Simulation summary

According to r2SCAN+rVV10, the H_i defect in Li-Pd-In compound LiPdIn2 in Fm-3m, no. 225 has an interstitial hydrogen binding energy of -0.95 eV and a change in cell volume induced by one extra hydrogen atom of 8.2 Å3.